crystal  space group  functional  total magnetic moment per formula unit [μB]
rhombohedral YAsO3  R3m, #160  DFT (r2SCAN)  0.00
orthorhombic Sb2S2BrCl  Pmc2_1, #26  HSE06+D3  0.00